Computed values

- monoclinic ordered FeSe$_{1.5}$S$_{0.5}$ [P2$_1$, #4]: G0W0 from r2SCAN G0W0 onset of fast impact ionisation for electrons 2.2 eV, computed G0W0 band gap used for the impact ionization rates 0.95 eV, onset of fast hole impact ionization (II) in one-shot GW 2.8 eV, electron lifetime τ(E$_c$ + 15 eV) from G_0W_0 0.51 fs